Calculated properties

the magnesium silver gallium telluride Mg₂AgGaTe₄ in I-42m was studied in PBEsol, where its unit cell volume equals 505.1 Å³ and its number of formula units Z equals 2.
Within SOGGA, Na₂ScO₆Br in R-3 is found to have a unit cell volume (hexagonal axes) of 326.5 Å³ and a number of formula units Z of 3.
Pd6CuTe in Fm-3m was studied in r2SCAN, where its unit cell volume equals 492.2 Å³ and its number of formula units Z equals 4.
La3SnTe2 in P-3m1 was studied in r2SCAN, where its unit cell volume (Z = 1) equals 211.0 Å³.
EuCu₂GeS₄ in P3₁21 was studied in PBE+U, where its unit cell volume (Z = 3) equals 506.4 Å³ and its volume per atom equals 21.10 Å³.
Within r2SCAN, La₃AsN in Pnma is found to have a unit cell volume of 506.0 Å³ and a number of formula units Z of 4.
Within SevenNet-l3i5 (machine-learned potential), Fe₆NO in R-3 is found to have a unit cell volume (hexagonal axes, Z = 3) of 239.3 Å³.
Cs₃(TeO₃)Cl in P3m1 was studied in r2SCANh, where its unit cell volume equals 272.1 Å³, its number of formula units Z equals 1 and its volume per atom equals 34.01 Å³.
the rubidium thulium yttrium selenide Rb₃TmY₂Se₆ in C2/m was studied in r2SCAN+rVV10, where its unit cell volume equals 715.9 Å³ and its number of atoms in the cell equals 24.
Within HSE06, the tungsten oxide WO₂ in Pbcn is found to have a unit cell volume (12 atoms) of 129.7 Å³.
the terbium sulfide Tb₂S₃ in Pnma was studied in HSE06+D3, where its unit cell volume equals 414.6 Å³ and its number of formula units Z equals 4.
the barium molybdenum oxide Ba₃MoO₆ in R-3 was studied in vdW-DF3-opt1, where its unit cell volume (hexagonal axes) equals 1089 Å³ and its number of atoms in the cell equals 60.
wurtzite Si₀.₅Ge₀.₅ in P6₃mc was studied in PBE, where its unit cell volume equals 88.15 Å³ and its number of atoms in the cell equals 4.
ordered MgSb₀.₇₅As₁.₂₅ in Cm was studied in r2SCAN+rVV10, where its unit cell volume equals 563.0 Å³ and its number of atoms in the cell equals 24.
Within PET-OMAD-S (machine-learned potential), Ga₃AlB₃N₇ in R3m is found to have a unit cell volume (hexagonal axes) of 372.2 Å³, a number of formula units Z of 3 and a volume per atom of 8.861 Å³.
Within HSEsol, RbKNaTlF₆ in P2₁ is found to have a unit cell volume of 356.8 Å³ and a number of atoms in the cell of 20.